First-principles data

Within PBEsol, quasi-harmonic to first order, at constant pressure, with the electrons' part, if any, Mg3V6C2N6 (P-31m) is found to have a heat capacity at constant pressure at 300 K by PBEsol of 311 J/(mol K).
Within PBEsol, quasi-harmonic to first order, at constant pressure, with the electrons' part, if any, Yb2TlGe2 (P4/mbm) is found to have a heat capacity at constant pressure at 300 K by PBEsol of 129.5 J/(mol K).